Calculated properties

monoclinic SrY2PdO6 (space group No. 14) by r²SCAN → Vzz at the Y nucleus -9.59 ×10²¹ V/m², asymmetry parameter η of the Y EFG tensor 0.90, Vzz at the Sr nucleus -14.5 ×10²¹ V/m², asymmetry parameter η of the Sr EFG tensor 0.54, size of the Sr NMR quadrupolar coupling CQ 107 MHz, Sr NQR frequency ν_NQR (highest line) 17.4 MHz
monoclinic NiP4O12 (space group No. 15) by r2SCAN+U → single-crystal elastic constant C11 62.8 GPa, single-crystal elastic constant C12 38.5 GPa, single-crystal elastic constant C13 9.6 GPa, single-crystal elastic constant C22 94.0 GPa, single-crystal elastic constant C23 41.2 GPa, single-crystal elastic constant C33 73.2 GPa
monoclinic Sr2YHfO6 (space group No. 14) by HSE → theoretical band gap in one spin channel 6.65 eV
monoclinic Ba3In2P4 (space group No. 15), temperature: 600, carriers: electrons, doping: 19 by strained cells' stresses (r2SCAN+rVV10) → longitudinal elastic stiffness given to AMSET 78 GPa
PuGa2 (space group P6/mmm) by DFT-LDA (remark: doubtful: it relaxed to a cell whose proportions differ from the given one's by over 8%) → lowest optical-branch frequency at the BZ center (negative for an imaginary mode) 96.99 cm-1
SrBr2·H2O (space group Pnma) by r²SCAN → ΔE(VB1–VB2) 0.00 eV
tetragonal VCr3Ir4 (space group No. 139), Ir-193 Mossbauer data by r²SCAN → iridium isomer shift referenced to metallic iridium 1.17 mm/s
triclinic C24H20Cl2O2 (space group No. 2) by r2SCAN+rVV10 → heat of formation -0.11 eV per atom
BaCaBiBr (space group R-3m), -4.5% uniaxial strain along [1-100] by r²SCAN → volume 39.3 Å^3/atom
orthorhombic BaMg2BiSb (space group No. 62) by HSE → theoretical minimum direct band gap 1.20 eV
monoclinic Ba2GeAsP (space group No. 11) by r2SCAN+rVV10 → unscreened Drude plasma energy 2.68 eV, minimum unscreened plasma energy over polarizations 0.87 eV, lowest volume plasmon energy Ep 10.73 eV, solar absorptance αs (opaque) 61 %, T_vis of a 10 nm film 53 %, width of the photon-energy range with hyperbolic dispersion 0.91 eV
WTeO6 (space group R-3), at 600 K by r²SCAN → ω at 50% κph accumulation (100 nm grains) 105 cm-1, ω at 90% κph accumulation (100 nm grains) 207 cm-1
tetragonal ordered MgGa0.8Al0.2 (space group No. 123) by r²SCAN → Vzz at the Al nucleus -0.51 ×10²¹ V/m², asymmetry parameter η of the Al EFG tensor 0.00, size of the Al NMR quadrupolar coupling CQ 1.83 MHz, Al NQR frequency ν_NQR (highest line) 0.548 MHz
tetragonal LuAgTe2 (space group No. 113) by r2SCAN+rVV10 → distance to the convex hull 5 meV atom⁻¹, cohesive energy of the solid 4.19 eV per atom, calculated density 7.96 g/cc, formation energy with SOC -0.984 eV per atom; vs expt.: LuAgTe2 (trigonal, CuScS2 type, P3m1): density = 8.06 g/cm³ (X-ray)
orthorhombic YSc4Sb5 (space group No. 71) by HSE → theoretical band gap with SOC 0.00 eV
cubic YCu3Pd4O12 (space group No. 204) by r²SCAN → net magnetization 0.18 T, spin polarization at EF -14 %
NaSCN·2H2O (space group P-1) by r2SCAN+rVV10 → single-crystal elastic constant C44 7.5 GPa, single-crystal elastic constant C55 6.0 GPa, single-crystal elastic constant C66 4.8 GPa, single-crystal elastic constant C14 0.4 GPa, single-crystal elastic constant C15 -0.4 GPa, single-crystal elastic constant C16 -0.8 GPa
tetragonal Rb2MoOBr5 (space group No. 107) by r²SCAN → net magnetic moment μ 0.11 μB per atom
cubic K2PdH6 (space group No. 225), with the lattice vectors of Rb2PdH6 by r²SCAN → lowest optical-branch frequency at the BZ center (negative for an imaginary mode) 88.48 cm-1, mean electronic dielectric constant ε∞ 2.563, zero-frequency electronic refractive index (directional average) 1.601, optical birefringence (extraordinary minus ordinary) 0.000
tetragonal U2PdC2 (space group No. 139) by DFT-LDA → net magnetic moment μ 0.45 μB per atom
trigonal PbPa2Se6 (space group No. 162) by r2SCAN+rVV10 shifted to the HSE06 gap → theoretical absorption onset relative to the band gap 0.15 eV, absorption threshold for vertical transitions at α = 10 μm⁻¹ 2.18 eV, linear absorption coefficient (direct transitions, 589 nm) 5.4 per μm, theoretical maximum power conversion efficiency of a 0.5 μm thick solar cell from direct absorption 27.3 %
rhombohedral LaAl(BO3)2 (space group No. 148), free carriers (electrons) by r2SCAN with spin–orbit coupling (remark: The electrons are so heavy that they may hop rather than move in bands, which the calculation assumes) → thermopower at 300 K for a doping level of 1e+18 cm⁻³ -732 μV K⁻¹, thermopower at 300 K for a doping level of 1e+19 cm⁻³ -534 μV K⁻¹, thermopower at 300 K for a doping level of 1e+20 cm⁻³ -336 μV K⁻¹, thermopower at 300 K for a doping level of 1e+21 cm⁻³ -137 μV K⁻¹
trigonal Ti6In2N (space group No. 164), at a pressure of 1.5 GPa by r²SCAN → a 5.907 Å, lattice parameter c 4.779 Å, calculated density 6.105 g/cc, mean nearest-neighbour distance 2.268 Å, d_min(Ti–first shell) 2.076 Å, distance from Ti to its farthest first-shell neighbor 2.076 Å
orthorhombic Al2(SeO4)3 (space group No. 60) by r²SCAN → distance to the convex hull 21 meV atom⁻¹, cohesive energy of the solid 4.27 eV per atom, calculated density 3.70 g/cc; vs expt.: Al2(SeO4)3 (rhombohedral, R-3): density = 3.62 g/cm³ (powder, X-ray density)